Calculated properties

crystal	space group	system	method	remark	result
B8 BaO	-	electrons in the conduction band	HSE06 with spin–orbit coupling	-	S (300 K, doping 1e+18 cm⁻³) -520 uV/K; S (300 K, doping 1e+19 cm⁻³) -324 uV/K; S (300 K, doping 1e+20 cm⁻³) -146 uV/K; S (300 K, doping 1e+21 cm⁻³) -41 uV/K
ZnCdS<sub>2</sub>	P-4m2	positive charge carriers (holes)	r2SCAN with spin–orbit coupling	-	S (300 K, doping 1e+18 cm⁻³) 543 uV/K; S (300 K, doping 1e+19 cm⁻³) 348 uV/K; S (300 K, doping 1e+20 cm⁻³) 170 uV/K; S (300 K, doping 1e+21 cm⁻³) 68 uV/K
B-Nb2O5	C2/c	holes	r2SCAN with spin–orbit coupling	-	S (300 K, doping 1e+18 cm⁻³) 675 uV/K; S (300 K, doping 1e+19 cm⁻³) 476 uV/K; S (300 K, doping 1e+20 cm⁻³) 281 uV/K; S (300 K, doping 1e+21 cm⁻³) 107 uV/K
BaSrF4	I41/amd	holes	HSE06 with spin–orbit coupling	The holes are so heavy that they may hop rather than move in bands, which the calculation assumes	S (300 K, doping 1e+18 cm⁻³) 822 uV/K; S (300 K, doping 1e+19 cm⁻³) 624 uV/K; S (300 K, doping 1e+20 cm⁻³) 426 uV/K; S (300 K, doping 1e+21 cm⁻³) 228 uV/K
C16H20FeN14S2	P-1	electrons	HSE06 with spin–orbit coupling	The electrons are so heavy that they may hop rather than move in bands, which the calculation assumes	S (300 K, doping 1e+18 cm⁻³) -718 uV/K; S (300 K, doping 1e+19 cm⁻³) -520 uV/K; S (300 K, doping 1e+20 cm⁻³) -320 uV/K; S (300 K, doping 1e+21 cm⁻³) -108 uV/K
CuKS	Pnma	electrons in the conduction band	HSE06 with spin–orbit coupling	-	S (300 K, doping 1e+18 cm⁻³) -455 uV/K; S (300 K, doping 1e+19 cm⁻³) -261 uV/K; S (300 K, doping 1e+20 cm⁻³) -96 uV/K; S (300 K, doping 1e+21 cm⁻³) -33 uV/K
SnCd<sub>2</sub>SiAs<sub>4</sub>	I-4	electrons in the conduction band	r2SCAN with spin–orbit coupling	The undoped crystal's own electrons and holes change the coefficient by 10 μV/K or more up to 10¹⁸ per cm³ at 900 K, and the second set's often at heavier doping and lower temperature too. Those values hang on the gap, and on giving electrons and holes the same relaxation time. r2SCAN usually makes a gap too narrow. HSE06 gives these bands a gap of 0.89 eV	S (300 K, doping 1e+18 cm⁻³) -134 uV/K; S (300 K, doping 1e+19 cm⁻³) -43 uV/K
In<sub>6</sub>Ba<sub>4</sub>O<sub>13</sub>	Iba2	electrons in the conduction band	r2SCAN with spin–orbit coupling	The undoped crystal's own electrons and holes change the coefficient by 10 μV/K or more up to 10¹⁸ per cm³ at 900 K, and the second set's often at heavier doping and lower temperature too. Those values hang on the gap, and on giving electrons and holes the same relaxation time. r2SCAN usually makes a gap too narrow. HSE06 gives these bands a gap of 1.65 eV	S (300 K, doping 1e+18 cm⁻³) -332 uV/K; S (300 K, doping 1e+19 cm⁻³) -151 uV/K; S (300 K, doping 1e+20 cm⁻³) -42 uV/K
Sr<sub>2</sub>LiSiO<sub>4</sub>F	P2<sub>1</sub>/m	positive charge carriers (holes)	HSE06 with spin–orbit coupling	-	S (300 K, doping 1e+18 cm⁻³) 668 uV/K; S (300 K, doping 1e+19 cm⁻³) 470 uV/K; S (300 K, doping 1e+20 cm⁻³) 273 uV/K; S (300 K, doping 1e+21 cm⁻³) 98 uV/K
ZrAg<sub>2</sub>TeO<sub>6</sub>	R-3	electrons in the conduction band	r2SCAN with spin–orbit coupling	-	S (300 K, doping 1e+18 cm⁻³) -370 uV/K; S (300 K, doping 1e+19 cm⁻³) -190 uV/K; S (300 K, doping 1e+20 cm⁻³) -108 uV/K; S (300 K, doping 1e+21 cm⁻³) -39 uV/K
Ge<sub>2</sub>As<sub>2</sub>Se<sub>5</sub>	P-3m1	positive charge carriers (holes)	r2SCAN with spin–orbit coupling	The undoped crystal's own electrons and holes change the coefficient by 10 μV/K or more up to 10¹⁹ per cm³ at 600 K and up to 10¹⁹ at 900 K, and the second set's often at heavier doping and lower temperature too. Those values hang on the gap, and on giving electrons and holes the same relaxation time. r2SCAN usually makes a gap too narrow. HSE06 gives these bands a gap of 0.70 eV	S (300 K, doping 1e+18 cm⁻³) 556 uV/K; S (300 K, doping 1e+19 cm⁻³) 360 uV/K; S (300 K, doping 1e+20 cm⁻³) 182 uV/K; S (300 K, doping 1e+21 cm⁻³) 58 uV/K
Sn<sub>4</sub>GeTe<sub>4</sub>Se	R3m	electrons in the conduction band	r2SCAN with spin–orbit coupling	The undoped crystal's own electrons and holes change the coefficient by 10 μV/K or more up to 10¹⁸ per cm³ at 300 K, up to 10¹⁹ at 600 K and up to 10²⁰ at 900 K, and the second set's often at heavier doping and lower temperature too. Those values hang on the gap, and on giving electrons and holes the same relaxation time. r2SCAN usually makes a gap too narrow. HSE06 gives these bands a gap of 0.17 eV	S (300 K, doping 1e+18 cm⁻³) -179 uV/K; S (300 K, doping 1e+19 cm⁻³) -204 uV/K; S (300 K, doping 1e+20 cm⁻³) -102 uV/K